First-principles data

PBEsol run on ZrTi3B2S2 (space group P3m1) finished: room-temperature resistivity = 30 μΩ·cm
r2SCAN run on Zr6CO2 (space group P-31m) (remark: doubtful) finished: room-temperature resistivity = 141 μΩ·cm
PBEsol run on tetragonal Al1 Ga2 Ta1 (space group I4/mmm) finished: room-temperature resistivity = 30 μΩ·cm
PBEsol run on hexagonal beryllium (Be) (space group P6_3/mmc) finished: room-temperature resistivity = 4 μΩ·cm; vs measured: resistivity 4 μΩ cm (hexagonal)
r2SCAN run on cubic Ga1 P2 (space group Pa-3), fixed SiP2 cell finished: room-temperature resistivity = 15 μΩ·cm
PBEsol run on cubic Al1 Cu1 Pt1 Ru1 (space group F-43m) finished: room-temperature resistivity = 14 μΩ·cm
PBEsol+SOC run on ThMg2 (space group Fd-3m) finished: room-temperature resistivity = 55 μΩ·cm
r2SCAN run on cubic Ba3 Ir4 Sn4 (space group I-43m) finished: room-temperature resistivity = 79 μΩ·cm
PBEsol run on tetragonal dicobalt boride (Co2B) (space group I4/mcm) finished: room-temperature resistivity = 15 μΩ·cm; vs measured: resistivity 33 μΩ cm (298 K)
r2SCAN run on orthorhombic Al8 Ni6 Si1 Tb2 Zn1 (space group Cmmm) finished: room-temperature resistivity = 13 μΩ·cm
PBEsol run on tetragonal Ca1 Cu2 Si2 Sr1 (space group P4mm), fixed SrCaIr2Si2 cell finished: room-temperature resistivity = 33 μΩ·cm
r2SCAN run on tetragonal La1 Mg1 Pd2 Zn1 (space group I-4m2) finished: room-temperature resistivity = 17 μΩ·cm